First-principles data

With r²SCAN, we obtain for a neutral vacancy on the manganese sublattice in GeMnPd (P-62m, hexagonal) (in the manganese-rich limit) an E_form of 1.04 eV.
With r²SCAN+rVV10, we obtain for a neutral vacancy on the arsenic sublattice in arsenic triselenide (As2Se3) (C2/m, monoclinic) (4i, frac. coords. 0.12 0 0.43, μ_As at the As-rich limit) an E_form of 1.56 eV.
With r²SCAN, we obtain for a neutral vacancy on the oxygen sublattice in Co2O5P (I41/amd, tetragonal) (in the oxygen-rich limit) an E_form of 2.06 eV.
With MACE-MPA-0 (machine-learned potential), we obtain for a neutral Pd vacancy in Mg3Y3RhPd2 (P31m) (27-atom cell, from the pure elements) an E_form of 2.41 eV.
Calculations on a neutral vacancy on the gallium sublattice in Ga9Ho3Pt2 (Immm, orthorhombic) (Wyckoff position 2d at (0.5, 0, 0.5), in the Ga-rich limit) with r²SCAN yield an E_form of 0.75 eV.
Calculations on a neutral vacancy on the oxygen sublattice in Cu2FO4P (C2/c, monoclinic) (Wyckoff site 8f, x = 0.18, y = 0.09, z = 0.4, O-rich chemical potential) with r²SCAN yield an E_form of 3.95 eV.
With LDA, we obtain for neutral barium on the lead site (site 1 of 2) in BaO9Pb2Ti3 (Pm, monoclinic) (30-atom simulation cell, with respect to the elemental phases) (remark: doubtful: it includes the strain energy of another functional's geometry) an E_form of -4.35 eV.
With GGA-PBEsol, we obtain for neutral magnesium on the calcium site in Au2CaMg (P4/mmm, tetragonal) (32-atom simulation cell, with respect to the elemental phases) an E_form of 0.49 eV.
With GGA-PBEsol, we obtain for a neutral W vacancy (next to 8 W) in TaW5Mo2 (I4/mmm) (32-atom cell, from the pure elements) an E_form of 4.24 eV.
Calculations on neutral tantalum on the copper site in Cu2Pt9Ta (P4/mmm, tetragonal) (24-atom simulation cell, with respect to the elemental phases) with HSE06 (remark: doubtful: it includes the strain energy of another functional's geometry) yield an E_form of -3.46 eV.
Calculations on a neutral vacancy on the oxygen sublattice in BiMg2O4 (Fd-3m, cubic) (in the oxygen-rich limit) with r²SCAN yield an E_form of 1.44 eV.
With r²SCAN, we obtain for a neutral Sr vacancy in SrAlO(BO3) (Pccn) (Sr-rich) an E_form of 10.34 eV.
With r²SCAN, we obtain for a neutral vacancy on the strontium sublattice in PPdSr (P63/mmc, hexagonal) (in the strontium-rich limit) an E_form of 4.37 eV.
With r²SCAN, we obtain for a neutral vacancy on the gallium sublattice in BaGa2MgZn2 (P-3m1, trigonal) (24-atom simulation cell, with respect to the elemental phases) (remark: doubtful) an E_form of 1.15 eV.
Calculations on a neutral B vacancy in Sr3Sc(BO3)3 (R-3) (B-rich) with r²SCAN yield an E_form of 9.25 eV.
With OFR2, we obtain for a neutral In-on-P antisite in In2Al2N3P (Pm) (32-atom cell, from the pure elements) (remark: doubtful: it includes the strain energy of another functional's geometry) an E_form of 1.26 eV.
Calculations on a neutral vacancy on the oxygen sublattice in O9P2Se2 (Cc, monoclinic) (4a site (0.49, 0.11, 0.38), O-rich conditions) with r²SCAN yield an E_form of 1.83 eV.
Calculations on a neutral vacancy on the cerium sublattice in CeNi2Sb2 (P4/nmm, tetragonal) (in the cerium-rich limit) with r²SCAN yield an E_form of 4.09 eV.
With r²SCAN, we obtain for a neutral H interstitial in Ta2RuCoSi2 (R-3m) (24-atom cell, from the pure elements) an E_form of -0.13 eV.
With PET-MAD-S 1.6 (machine-learned potential), we obtain for neutral magnesium on the palladium site in BaMg4Pd (Pmma, orthorhombic) (24-atom simulation cell, with respect to the elemental phases) an E_form of 2.05 eV.
Calculations on a neutral vacancy on the tellurium sublattice (site 1 of 2) in IrLa4PdTe2 (P2/m, monoclinic) (32-atom simulation cell, with respect to the elemental phases) with HSE06 (remark: doubtful: it includes the strain energy of another functional's geometry) yield an E_form of 3.58 eV.
With r²SCAN+SOC, we obtain for a neutral vacancy on the barium sublattice in Ag3Ba2PdSb4 (P-4m2, tetragonal) (30-atom simulation cell, with respect to the elemental phases) (remark: doubtful: it includes the strain energy of another functional's geometry) an E_form of 4.11 eV.
With r²SCAN+rVV10, we obtain for a neutral Al vacancy in CuAu-ordered InAlAs2 (P-4m2) (Al-rich) (remark: ends as As on Al's site beside a vacancy of As) an E_form of 4.50 eV.
With MACE-MPA-0 (machine-learned potential), we obtain for a neutral vacancy on the tin sublattice in MgSc2Sn (P4/mmm, tetragonal) (32-atom simulation cell, with respect to the elemental phases) an E_form of 3.17 eV.